Calculated properties

With r2SCAN+rVV10 with HSE06 band edges, we obtain for Ga(010) on top of β-YF3-structured YF3(111) a Schottky barrier Φn of 4.09 eV.

With r2SCAN meta-GGA, we obtain for MgAlB4 (Pbam) a 3p orbital population per Al atom (occupied states) of 1.7, a centroid of the occupied Al 3p PDOS (EF = 0) of -7.31 eV, a 2p orbital population per B atom (occupied states) of 2.8 and a centroid of the occupied B 2p PDOS (EF = 0) of -4.71 eV.

Calculations on the (001) surface of IrN2 (P21/c) with r2SCAN+rVV10 yield a surface electron affinity χ from a semilocal functional of 4.55 eV and a surface ionization potential (semilocal DFT) of 5.08 eV.

Calculations on neutral Va_Zn in ZnInAsTe (Pmn21) (Zn-rich growth conditions) with r2SCAN+rVV10 yield a formation energy E_f of 2.38 eV.

Calculations on Rb2Mn(SO4)2·6H2O (P21/c) with r2SCAN+U shifted to the HSE06 gap yield a refractive index n (λ → ∞) of 1.50, an electronic dielectric constant of 2.25, an index of refraction n for 589 nm light of 1.51, a long-wavelength refractive-index anisotropy of 0.011, a birefringence at a wavelength of 589 nm of 0.011 and a Vd of 81. Experimentally, it has a refractive index of 1.4725 (single crystal, at 718 nm, least principal value) and a size of the birefringence of 0.014 (monoclinic Tutton's salt, single crystal, at 589 nm).

Calculations on HfTi2S6 (P-31m) (-0.5% isotropic strain within the (0001) plane) with HSE06+D3(BJ) yield a calculated energy gap of 0.73 eV.

Calculations on CoFeO(PO4) (Pnma) with HSE06 hybrid DFT yield a calculated Eg (direct) of 3.22 eV.

Calculations on Cd5TeSe4 (P3m1) (at T = 300 K) with r2SCAN+rVV10 yield a 100 × F_cubic/F_harmonic at classical thermal displacements of 25, a four-phonon share of heat-carrying phonon scattering in per cent of 32 and a percentage contribution of tunneling to thermal conductivity of 5.

Calculations on Bi3TiNbO9 (I4mm) with r2SCAN meta-GGA yield a 6s orbital population per Bi atom (occupied states) of 1.8, an occupied Bi 6s band center relative to the valence band maximum of -8.90 eV, a 6p orbital population per Bi atom (occupied states) of 1.3, an occupied Bi 6p band center relative to the valence band maximum of -3.93 eV, a 3d orbital population per Ti atom (occupied states) of 2.0 and an occupied Ti 3d band center relative to the valence band maximum of -3.56 eV.

With DD-RSH-CAM, we obtain for O_S in MgS (F-43m) a trap level Et − Ev (+1/+2) of 0.48 eV, a trap depth Ec − Et (+1/+2) of 5.12 eV, a trap level Et − Ev (0/+1) of 0.56 eV, a trap depth Ec − Et (0/+1) of 5.05 eV, a trap level Et − Ev (−1/0) of 5.56 eV and a trap depth Ec − Et (−1/0) of 0.04 eV.

With r2SCAN+D3(BJ), we obtain for HfNbSe2Te2 (P-3m1) a calculated energy gap of 0.00 eV.

With rev-vdW-DF2, we obtain for a two-dimensional (2D) nanosheet of NbTi2SnS8 (C2) (3-layer-thick film) an average DOS within approximately ±0.2 eV of the Fermi level of 0.351 states/eV per atom.